First-principles data

Crystal; Space group; Theory; Remark; Result
Sn3GeO8; Immm; DFT (PBE); -; "unit cell volume 285.6 Å³; number of formula units Z 2"
Au6In2Bi3Sb; Pm, #6; PET-OMat-S (machine-learned potential); -; "unit cell volume 299.8 Å³; number of atoms in the cell 12"
alpha-quartz GeO2; P3_121, #152; r²SCAN+U; -; "unit cell volume 122.3 Å³; number of formula units Z 3; volume per atom 13.59 Å³"
Sc2TeS; R3m, #160; HSE06 hybrid DFT; -; "unit cell volume (hexagonal axes, 12 atoms) 249.8 Å³; volume per atom 20.81 Å³"
Fe2CoNi; Cmcm, #63; EAM (force field); doubtful: it relaxed to a cell whose proportions differ from the given one's by over 8%; "unit cell volume 183.2 Å³; number of formula units Z 4"
Cu2ZnTiS4; I-42m; r2SCAN meta-GGA; -; "unit cell volume (Z = 2) 301.1 Å³; volume per atom 18.82 Å³"
W3Mo; Pmm2, #25; HSE06 hybrid DFT; -; "unit cell volume 127.5 Å³; number of formula units Z 2"
CsRbWF6; P3m1, #156; r2SCAN meta-GGA; -; "unit cell volume (Z = 1) 160.7 Å³; volume per atom 17.86 Å³"